Computed values

At the DFT-LDA level, LiMoTiZr in F-43m, no. 216 shows a volume of the conventional unit cell of 255.9 Å³, a number of formula units Z of 4 and a volume per atom of 16.00 Å³. According to r2SCAN meta-GGA, RhFe6NiSr8O24 in Pm-3m, no. 221 has a volume of the conventional unit cell (40 atoms) of 451.2 Å³. According to r²SCAN+U, PuZnCa2O6 in P2_1/c, no. 14 has a volume of the conventional unit cell of 253.4 Å³ and a number of formula units Z of 2. According to DFT (PBEsol), α-quartz beryllium fluoride in P3_121, no. 152 has a volume of the conventional unit cell (Z = 3) of 103.4 Å³ and a volume per atom of 11.49 Å³. At the SevenNet-l3i5 (machine-learned potential) level, Cs4F2ICl in P4/m, no. 83 shows a volume of the conventional unit cell (8 atoms) of 309.8 Å³. At the r²SCAN+rVV10 level, ordered Cd0.5Mg0.5S0.5Se0.5 in P3m1, no. 156 shows a volume of the conventional unit cell of 101.7 Å³ and a number of atoms in the cell of 4. At the r²SCAN+rVV10 level, Cs2MoCl6 in I4/mmm shows a volume of the conventional unit cell of 528.1 Å³ and a number of atoms in the cell of 18. According to MACE-MPA-0 (machine-learned potential), Rh2CrTe4 in C2/m, no. 12 has a volume of the conventional unit cell of 322.3 Å³ and a number of atoms in the cell of 14. According to r2SCAN meta-GGA, Sc2GaO4 in P21/c has a volume of the conventional unit cell of 720.7 Å³ and a number of atoms in the cell of 56. At the DFT-LDA level, VTaN2 in P-6m2, no. 187 shows a volume of the conventional unit cell of 37.35 Å³, a number of atoms in the cell of 4 and a volume per atom of 9.339 Å³. At the r2SCAN meta-GGA level, NiYP2 in I-4m2, no. 119 shows a volume of the conventional unit cell (Z = 2) of 132.6 Å³ and a volume per atom of 16.57 Å³. According to HSE06+D3(BJ), CS2 (carbon disulphide) in P4_2/mnm, no. 136 has a volume of the conventional unit cell (Z = 2) of 158.1 Å³.